Calculated properties

r2SCAN run on solid solution of bismuth in copper at a temperature of 900 K finished: free energy of grain boundary segregation = -1.00 eV, most negative segregation energy = -1.52 eV, misfit volume ΔV = 16.3 Å3